DFT results

Within r²SCAN, Mn3Fe2 (R-3m) (remark: metallic, and in good metals electrons carry most of the heat) is found to have a bulk over shear modulus of 1.82, a longitudinal sound speed of 5.05 km/s, a transverse sound speed of 2.84 km/s, a mean sound speed of 3.17 km/s, a Debye temperature of 396 K and a minimum lattice thermal conductivity of 1.1 W/(m K).
Within HSE, cubic Gd2SrO4 (Fd-3m) is found to have an electronic permittivity of 3.42, a refractive index of 1.85, a birefringence of 0.000, a reflectance below the gap of 0.089 and an electronic polarisability of 13.0 Å³ per formula unit.
Within OFR2, monoclinic RuZr4Si4 (C2/m) is found to have a density of states within about 0.2 eV of the Fermi level of 0.465 states/eV per atom.
h-boron nitride (P6_3/mmc) was studied in r2SCAN+rVV10, where its vibrational free energy (50 K) equals 156 meV/atom, its vibrational free energy (100 K) equals 156 meV/atom, its vibrational free energy (200 K) equals 153 meV/atom, its vibrational free energy (298 K) equals 148 meV/atom, its vibrational free energy (600 K) equals 110 meV/atom and its vibrational free energy (1000 K) equals 19 meV/atom.
Within PET-OMAD-S (machine-learned potential), monoclinic ordered Cd0.6Zn0.4Te (Cm) is found to have a lowest optical phonon at the zone centre (negative if imaginary) of 34.85 cm⁻¹.
Within r2SCAN+U shifted to the HSE06 gap, monoclinic CoCaF5 (C2/c) is found to have an onset of direct absorption at 1 per μm of 4.90 eV, a computed onset above band gap of 0.53 eV, an onset of direct absorption at 10 per μm of 5.40 eV, a direct absorption at 589 nm of 0.00 per μm and an efficiency of an ideal solar cell 0.5 μm thick by direct absorption of 0.0 %.
Within GFN1-xTB (tight binding), cubic tungsten triselenide (Pm-3m) (+2.4% biaxial strain in (001), no Poisson relaxation) is found to have a lowest optical phonon at the zone centre (negative if imaginary) of -73.17 cm⁻¹.
rhombohedral Al3TiY2 (R-3m) was studied in r²SCAN (remark: The state that began with all its spins parallel has lost its moments, and lies 22 meV per spin above this order in r2SCAN, which is far less than parallel spins do in the model. So its spins don't follow the model, and none of these values can be relied on), where its Neel temperature equals 181 K, its mean field temperature equals 230 K, its Curie Weiss temperature equals -251 K and its slowest magnon speed equals 78 km/s.
The (012) surface of Ta2NbCo3Si3 (Pnma) (no spin) was studied in r²SCAN, where its surface energy equals 3.13 J/m².
Within r²SCAN, monoclinic PdBiBa2O6 (C2/m) is found to have a sizes of spin moments (with spin-orbit coupling, Pd) of 0.40 μB.
Within r2SCAN shifted to the HSE06 gap, trigonal PdFr2C2 (P-3m1) is found to have a computed onset above band gap of 0.00 eV, an onset of direct absorption at 10 per μm of 2.59 eV, a direct absorption at 589 nm of 0.00 per μm and an efficiency of an ideal solar cell 0.5 μm thick by direct absorption of 11.9 %.
Within GGA-PBEsol, tetragonal Cd3ScLuLa (I4/mmm) (in the LaLuScAg3 lattice) is found to have a lowest optical phonon at the zone centre (negative if imaginary) of 27.71 cm⁻¹.